crystal, symmetry, functional, Frohlich parameter (hole), electron polaron coupling constant α
Mg₂(BO₃)F, #62, r²SCAN, 12, 2.3